We ran r2SCAN on PdWP8 in C2 and found that its density is 5.25 g cm⁻³, its energy above the convex hull of competing phases is 118 meV atom⁻¹, its E_coh is 4.09 eV atom⁻¹ and its electronic density of states at the Fermi level N(E_F) is 0.26 per eV per atom.

When GaAlNAs in Pmm2 is calculated with PBEsol, the volume is 16.0 Å3/atom.

When MnThSi in P4/nmm is calculated with r2SCAN, the calculated VBM–CBM gap is 0.00 eV.

We ran G0W0 from r2SCAN on AlLiSeBr2 in C2221 and found that its calculated difference between the direct and fundamental G0W0 band gaps without excitonic effects is 0.04 eV.

We ran r2SCAN+U on FeBa2TeO6 in I4/mmm and found that its ΔH_f is -2.28 eV atom⁻¹.

We ran PBE+D3(BJ) on a two-dimensional structure of PdAs2 in I4/mmm (number of layers: 3) (remark: doubtful) and found that its cleaving energy is 1.11 J/m2.

When Ca2SrF6 in P-3m1 is calculated with r2SCAN0, the net magnetic moment μ is 0.00 Bohr magnetons per atom.

We ran r2SCAN on RbK2Cu3P2 in R-3m and found that its volume is 23.7 Å3/atom.

We ran r2SCAN on BaNi2Al9 in P6/mmm and found that its density is 3.86 g cm⁻³, its energy above the convex hull of competing phases is -10 meV atom⁻¹, its E_coh is 4.04 eV atom⁻¹ and its electronic density of states at the Fermi level N(E_F) is 0.32 per eV per atom. When it is measured, the density is 3.8 g/cm³ (single crystal, measured density).

When CsCl-type LiAg in Pm-3m is calculated with PBEsol, the incompressibility is 51 GPa.

When NbTa3C2 in P3m1 is calculated with r2SCAN, the volume is 13.9 Å3/atom.

We ran PBEsol on Hg4TeS3 in P-43m and found that its v_t (polycrystal) is 1.339 km/s and its Debye temperature (elastic) is 148.8 K.